Calculated properties

| formula | symmetry | theory | remark | result |
|---|---|---|---|---|
| Au$_3$Zn with 10 of 24 Au atoms replaced by Ag and 2 of 8 Zn atoms by Bi | - | DFT (r2SCAN) | it fails the test of stability | volume change on forming from the elements -1.42 %; heat of formation -0.0884 eV/atom; energy above competing phases 0.015 eV/atom |
| Ti2Zn | Cmcm | DFT (r2SCAN) | - | energy above hull 50 meV/atom; cohesive energy 3.74 eV/atom; states at Fermi level 0.77 per eV per atom; unenhanced Sommerfeld coefficient 5.46 mJ/(mol K²); density 5.54 g/cm³ |
| Sc4GeBiTe2 | P2/m | r2SCAN+rVV10 | - | energy above hull 24 meV/atom; cohesive energy 4.71 eV/atom; states at Fermi level 0.33 per eV per atom; unenhanced Sommerfeld coefficient 6.16 mJ/(mol K²); density 6.05 g/cm³; formation energy with spin-orbit coupling -1.146 eV/atom |
| rhombohedral ZrCo$_3$B$_2$ | R$\bar{3}$m | DFT (r2SCAN) | - | energy above hull 47 meV/atom; cohesive energy 5.86 eV/atom; states at Fermi level 0.37 per eV per atom; unenhanced Sommerfeld coefficient 5.28 mJ/(mol K²); density 7.98 g/cm³ |